DFT results

* monoclinic HSbSe2 (C2/m, No. 12): HSE06+D3 volume of the unit cell 386.8 Å³, number of atoms in the cell 16, volume per atom 24.18 Å³